Ir₃RhBa₂ (#166) | r2SCAN | total moment μ_tot 0.43 μB per formula unit
AgKF₂ (#227) | r2SCAN+rVV10 | total spin moment 0.00 μB per formula unit
Fe₆CrB₂ (#71) | r2SCAN | net moment per formula unit 10.80 μB
PtZr₂Hf₃Sb₃ (#193) | r2SCAN+rVV10 | total spin moment 0.00 μB/formula unit